Calculated properties

Mg5Ga2Sn (I4/mcm) by r2SCAN → wavelength (dip in reflectance) 650 nm, reflectance (dip in reflectance) 66 %
Y3RhAg2In3 (P-62m) by r2SCAN → wavelength (dip in reflectance) 420 nm, reflectance (dip in reflectance) 36 %